Simulation summary

PBE+U gives AlNiNa$_2$F$_7$ weberite a volume of the conventional unit cell (44 atoms) of 539.9 Å³. r2SCAN+rVV10 predicts that ZnGa6Al in Pm has a volume of the conventional unit cell (Z = 1) of 149.3 Å³. DFT-HSE06 predicts that ZrNi2Si2 in I4/mmm has a volume of the conventional unit cell of 135.0 Å³, a number of formula units Z of 2 and a volume per atom of 13.50 Å³. DFT-PBE predicts that CuAs2O4 in P42/mbc has a volume of the conventional unit cell (28 atoms) of 474.0 Å³ and a volume per atom of 16.93 Å³. DFT-PBE gives monoclinic In$_4$PAs$_3$ in Cm a volume of the conventional unit cell of 921.9 Å³ and a number of formula units Z of 4. SevenNet-l3i5 (machine-learned potential) gives cubic perovskite UKO$_3$ a volume of the conventional unit cell (5 atoms) of 81.11 Å³. DFT-PBEsol gives monoclinic Al$_3$GaSc$_2$N$_6$ in C2/m a volume of the conventional unit cell (Z = 2) of 227.0 Å³ and a volume per atom of 9.457 Å³. DFT-r2SCAN predicts that RhCu3H in P3m1 has a volume of the conventional unit cell (25 atoms) of 258.0 Å³. DFT-PBEsol gives hexagonal AgAu$_3$ in P$\bar{6}$m2 a volume of the conventional unit cell (Z = 1) of 67.65 Å³. DFT-r2SCAN predicts that Ag2SrO2 in P-3m1 has a volume of the conventional unit cell of 79.56 Å³ and a number of atoms in the cell of 5. DFT-r2SCAN gives monoclinic ScGe$_3$N$_5$ in P2$_1$/m a volume of the conventional unit cell of 228.4 Å³ and a number of atoms in the cell of 18. SOGGA gives tetragonal AlAuPd$_2$ in P4/mmm a volume of the conventional unit cell of 58.63 Å³ and a number of formula units Z of 1. DFT-r2SCAN predicts that NaTlTeSe4 in Cm has a volume of the conventional unit cell (Z = 2) of 404.9 Å³ and a volume per atom of 28.92 Å³. DFT-r2SCAN predicts that cubic Ru$_2$TaTi in Fm$\bar{3}$m has a volume of the conventional unit cell of 241.1 Å³ and a number of formula units Z of 4. DFT-r2SCAN gives triclinic Os$_2$KO$_6$ in P$\bar{1}$ a volume of the conventional unit cell (18 atoms) of 222.5 Å³. r2SCAN+rVV10 gives monoclinic Sn$_2$Hg$_2$Sr in C2/m a volume of the conventional unit cell (Z = 4) of 553.0 Å³ and a volume per atom of 27.65 Å³. DFT-r2SCAN predicts that monoclinic PdNi$_3$Ti$_2$Si$_2$Ge$_2$ in C2 has a volume of the conventional unit cell (20 atoms) of 278.7 Å³. DFT-r2SCAN gives Sr5Ge3 in I4/mcm a volume of the conventional unit cell (Z = 4) of 1052 Å³. DFT-r2SCAN gives osbornite (TiN) a volume of the conventional unit cell (Z = 4) of 76.24 Å³. DFT-r2SCAN gives tetragonal Ti$_3$Sr$_4$GeO$_{12}$ in P4/m a volume of the conventional unit cell (20 atoms) of 233.6 Å³. optPBE-vdW gives Ta2VCr in P4/mmm a volume of the conventional unit cell (Z = 1) of 61.72 Å³. GFN1-xTB (tight binding) predicts that orthorhombic ordered Sn$_{0.1}$Ge$_{0.9}$ in Imm2 has a volume of the conventional unit cell of 499.7 Å³ and a number of atoms in the cell of 20. DFT-r2SCAN predicts that orthorhombic Mo$_2$NbTe$_5$I in Pmmn has a volume of the conventional unit cell of 998.3 Å³ and a number of formula units Z of 4. MACE-MPA-0 (machine-learned potential) predicts that orthorhombic Au$_4$WMo in Amm2 has a volume of the conventional unit cell of 201.4 Å³ and a number of formula units Z of 2. DFT-r2SCAN gives hexagonal NiLiAs in P6$_3$/mmc a volume of the conventional unit cell of 77.22 Å³, a number of formula units Z of 2 and a volume per atom of 12.87 Å³. SevenNet-0 (machine-learned potential) gives cubic SnPbSr$_2$O$_6$ in Fm$\bar{3}$m a volume of the conventional unit cell of 594.4 Å³, a number of formula units Z of 4 and a volume per atom of 14.86 Å³. PET-MAD-S 1.6 (machine-learned potential) gives trigonal Mg$_2$CaSb$_2$ in P$\bar{3}$m1 a volume of the conventional unit cell of 142.1 Å³ and a number of formula units Z of 1. r2SCAN+rVV10 gives CaAsS3 in P21/c a volume of the conventional unit cell of 458.6 Å³ and a number of atoms in the cell of 20. PBE+D3 gives wurtzite GaP a volume of the conventional unit cell (4 atoms) of 83.72 Å³. DFT (LDA) predicts that trigonal ReMoS$_4$ in P$\bar{3}$m1 has a volume of the conventional unit cell of 198.2 Å³, a number of atoms in the cell of 12 and a volume per atom of 16.52 Å³. SOGGA11 gives tetragonal PtYP$_2$ in I$\bar{4}$m2 a volume of the conventional unit cell (8 atoms) of 151.5 Å³. DFT-r2SCAN predicts that orthorhombic ordered Zr$_{0.5}$Ti$_{0.5}$O$_2$ in Pmc2$_1$ has a volume of the conventional unit cell of 155.8 Å³ and a number of atoms in the cell of 12.